When the (01-2) surface of triclinic AgNiFe9F30 [P-1] is calculated with r²SCAN+U (remark: may be polar), the surface energy is 0.75 J/m^2. When the (20-21) surface of Ti2InN MAX phase is calculated with r2SCAN, the surface energy is 1.63 J/m^2. When the (10-10) surface of hexagonal Sc2In [P6_3/mmc] (ScIn termination above 2 Sc) is calculated with r2SCAN, the surface energy is 1.40 J/m^2. When the (102) surface of KSCN [Pbcm] is calculated with r²SCAN+rVV10, the surface energy is 0.26 J/m^2.